Simulation summary

CsSiH5 [Imma, #74] by r2SCAN meta-GGA => electron effective mass along the a axis 0.36 m0, m_e* along b 0.45 m0, m_e* along c 0.63 m0
calcium metaphosphate (CaP2O6) [C2/c, #15] by r2SCAN meta-GGA => m_e* along c 0.47 m0, m_e* along b 0.56 m0, electron effective mass m* parallel to the reciprocal axis a* 0.60 m0
Mo3LiO8 [C2/m, #12] by r2SCAN+U => m_e* along b 1.1 m0, electron effective mass along the a axis 2.1 m0, out-of-plane (⊥ ab) electron effective mass m* 16 m0
Bi2Ca2Ba [P-3m1, #164] by r2SCAN+rVV10 => in-plane (ab) electron effective mass 0.45 m0, m_e* along c 1.0 m0
(C6H6O2)(C10H2N4) [P-1, #2] by r2SCAN+rVV10 => m_e* at 10° from b 1.2 m0, effective mass of electrons at an angle of 4° to [10−1] 2.6 m0, effective mass of electrons at an angle of 21° to [101] 5.0 m0
ZrSmF7 [P2_1, #4] by r2SCAN meta-GGA => m_e* along b 2.3 m0, electron effective mass along the a axis 2.4 m0
LiSrPuO5 [C2/c] by r2SCAN meta-GGA => [101]-direction electron mass 2.2 m0, effective mass of electrons at an angle of 8° to [10−1] 13 m0, m_e* along b 39 m0
AgSrSCl [R-3m, #166] by r2SCAN+rVV10 => in-plane (ab) electron effective mass 0.37 m0, m_e* along c 0.71 m0
gillespite-type CrBaSi4O10 by r2SCAN+U => in-plane (ab) electron effective mass 0.70 m0, m_e* along c 0.65 m0
WTl3F7 [R3m, #160] by r2SCAN+U => in-plane (ab) electron effective mass 0.68 m0, m_e* along c 1.3 m0
Rh3Ba2O8 [C2/m, #12] by r2SCAN meta-GGA => effective mass of electrons at an angle of 2° to the crystallographic a axis 5.9 m0, m_e* along b 7.2 m0, electron effective mass at 2° from the normal to the ab plane 12 m0
AlCrV [I4mm, #107] by r2SCAN meta-GGA => in-plane (ab) electron effective mass 0.81 m0, m_e* along c 0.51 m0
OsNa2K2O6 [C2/m, #12] by r2SCAN meta-GGA => electron effective mass along the a axis 1.5 m0, m_e* along b 1.6 m0, out-of-plane (⊥ ab) electron effective mass m* 3.5 m0
C15H17NO2 [P-1] by r2SCAN+rVV10 => effective mass of electrons (15° from the normal to the a–c plane) 9.4 m0, effective mass of electrons at an angle of 22° to [1−10] 11 m0, effective electron mass at 17° to the c direction 29 m0
Cr2Y2O7 [I4_1/a, #88] by r2SCAN+U => in-plane (ab) electron effective mass 3.0 m0, m_e* along c 5.2 m0
silver selenate (Ag2SeO4) [I-42m, #121] by r2SCAN meta-GGA => in-plane (ab) electron effective mass 0.35 m0, m_e* along c 0.48 m0
Ba2CdAsP [Cmc21] by r2SCAN+rVV10 => m_e* along b 0.20 m0, m_e* along c 0.22 m0, electron effective mass along the a axis 0.29 m0
CmPN2 [C2/c, #15] by r2SCAN meta-GGA => effective electron mass at 10° to the c direction 0.60 m0, m_e* along b 0.68 m0, electron eff. mass (10° off the (100) normal) 1.0 m0
TaY2EuO7 [Cmcm, #63] by r2SCAN meta-GGA => electron effective mass along the a axis 13 m0, m_e* along b 34 m0
Ga2TeSeS [Cc, #9] by r2SCAN+rVV10 => electron effective mass at 7° from the normal to the ab plane 0.21 m0, m_e* along b 0.25 m0, effective mass of electrons at an angle of 7° to the crystallographic a axis 0.30 m0
Bi2SrTe4 [Cmcm, #63] by r2SCAN+rVV10 => electron effective mass along the a axis 0.11 m0, m_e* along b 0.25 m0, m_e* along c 0.45 m0
MoWSe2S2 [P-6m2, #187] by r2SCAN+rVV10 => in-plane (ab) electron effective mass 0.29 m0
GaIrS [Pmn21] by r2SCAN meta-GGA => m_e* along b 0.47 m0, electron effective mass along the a axis 0.54 m0, m_e* along c 2.9 m0
C16H39NaO6Si3 [R3, #146] by r2SCAN+rVV10 => in-plane (ab) electron effective mass 1.3 m0, m_e* along c 1.2 m0